DFT results

Sr2CaNP (Imma) was studied in BLYP+D3, where its volume of the conventional unit cell (20 atoms) equals 485.8 Å³.